Calculated properties

a fit to the RPA's screening (on r²SCAN's bands) run on NaCaSnBrCl4 (Cm) finished: range-separation parameter = 1.13 Å⁻¹
a fit to the RPA's screening (on r²SCAN's bands) run on calcium magnesium telluride (Ca2MgTe3) (P6_3/mcm) finished: range-separation parameter = 1.18 Å⁻¹
a fit to the RPA's screening (on r²SCAN's bands) run on calcite-type aluminum orthoborate finished: range-separation parameter = 1.55 Å⁻¹
a fit to the RPA's screening (on r²SCAN's bands) run on Y2TeS2 (Immm) finished: range-separation parameter = 1.21 Å⁻¹
a fit to the RPA's screening (on r²SCAN's bands) run on LiAg2AsO4 (P-42c) finished: range-separation parameter = 1.36 Å⁻¹